Formula, Space group, Method, Total magnetic moment [μB per formula unit]
MgSn₂O₅, Cmcm, r2SCANh, 0.00